{"compound": "HfTiMoRh", "space_group": "P4mm", "method": "r2SCAN meta-GGA", "states at the Fermi level per eV per atom of its element (Hf 5d)": 0.43, "states at the Fermi level per eV per atom of its element (Ti 3d)": 0.67, "states at the Fermi level per eV per atom of its element (Mo 4d)": 1.12, "states at the Fermi level per eV per atom of its element (Rh 4d)": 0.49}